r²SCAN+SOC predicts that Lu2AsTe [R3m] has a unit cell volume (hexagonal axes, 12 atoms) of 301.6 Å³ and a volume per atom of 25.14 Å³.
PBE gives wurtzite AlN [P6_3mc, hexagonal] a volume of the conventional unit cell (4 atoms) of 42.52 Å³.
r²SCAN+SOC predicts that Al2 Si1 Ti3 Zr3 [P-62m, hexagonal] has a cell volume (Z = 1) of 168.0 Å³.
r2SCAN gives OsRh31Ge16 [Pm] a unit cell volume (48 atoms) of 667.7 Å³ and a volume per atom of 13.91 Å³.
r2SCAN predicts that Lu1 O16 Sc2 Ta4 Y1 [C2, monoclinic] has a cell volume V (Z = 2) of 556.1 Å³.
HSE06 predicts that Ba1 Cu10 Mn1 S13 Sb4 [Fmm2, orthorhombic] has a volume of the unit cell of 2417 Å³ and a number of atoms in the cell of 116.
r2SCAN predicts that Ge3 Lu5 [P6_3/mcm, hexagonal] has a unit cell volume (Z = 2) of 364.2 Å³.
HSE06 predicts that Co1 Cr1 Fe1 Sn1 [F-43m, cubic] has a unit cell volume of 242.5 Å³ and a number of formula units Z of 4.